DFT results

Crystal  Space group  Theory  Remark  Bulk over shear modulus  Longitudinal sound speed [km/s]  Transverse sound speed [km/s]  Mean sound speed [km/s]  Debye temperature [K]  Minimum lattice thermal conductivity [W/(m K)]
Ni2AuZn3  P4/mmm  r2SCAN  metallic, and in good metals electrons carry most of the heat  3.76  4.36  1.93  2.18  276  0.83
YCoPdSi2  I-4m2  r2SCAN  metallic, and in good metals electrons carry most of the heat  1.68  6.18  3.55  3.95  467  1.2